Calculated properties

Compound & Symmetry & System & Functional & Remark & Result \\
\hline
(11-21)-oriented hexagonal MnTiGe surface & #189 & - & DFT (r2SCAN) & - & surface energy 1.7 J/m2 \\
Tl(IO3)3 & R-3 & - & hybrid DFT (HSE06) & - & calculated minimum direct band gap 3.62 eV; calculated fundamental gap including spin–orbit effects 3.56 eV; calculated direct gap E$_g$,dir with spin-orbit coupling included 3.60 eV \\
Ca4Ag2Ge & R-3m & - & DFT (r2SCAN) & - & calculated E$_g$ 0.0 eV \\
chalcopyrite MgSiN$_2$ & #122 & - & a fit to the RPA's screening (on r2SCAN's bands) & - & range-separation parameter of the model dielectric function 1.41 Å⁻¹ \\
delafossite GaAgO$_2$ & #166 & conduction electrons & r2SCAN + spin-orbit coupling & The undoped crystal's own electrons and holes change the coefficient by 10 μV/K or more up to 10¹⁸ per cm³ at 900 K, and the second set's often at heavier doping and lower temperature too. Those values hang on the gap, and on giving electrons and holes the same relaxation time. r2SCAN usually makes a gap too narrow. HSE06 gives these bands a gap of 2.01 eV & S at carrier concentration 1e+18 cm⁻³ and T = 900 K -491 μV/K; S at carrier concentration 1e+19 cm⁻³ and T = 900 K -318 μV/K; S at carrier concentration 1e+20 cm⁻³ and T = 900 K -142 μV/K \\
triclinic Ru$_2$Y$_{13}$ & #2 & Ru(3d) photoemission peak, reference: ruthenium, in space group 194 & DFT (r2SCAN) & - & binding energy below the Fermi energy 279.20 eV; ΔBE -0.80 eV; initial-state component of the XPS chemical shift -1.15 eV; screening contribution to the core-level shift 0.35 eV \\
orthorhombic GeS & #62 & F dopant on a S site & r2SCAN+rVV10 with HSE06 band edges & - & (+/-) thermodynamic transition level above the valence band edge 1.05 eV; (+/-) thermodynamic transition level below the conduction band edge 0.64 eV \\
NiIrZnGa & F-43m & - & DFT (r2SCAN) & - & cell volume per atom 13 Å³ per atom \\